We ran DFT (r2SCAN) on cubic Ti6SiSb (Pm-3) and found that its volumetric mass density is 5.38 g/cm3, its signed distance to the hull of all other phases (positive above) is 62 meV per atom, its E_coh is 4.84 eV atom⁻¹ and its DOS(EF) is 1.13 per eV per atom. When rhombohedral ZrNb7 (R-3m) is calculated with linear response in PBEsol, the electron-phonon mass enhancement parameter λ is 1.51.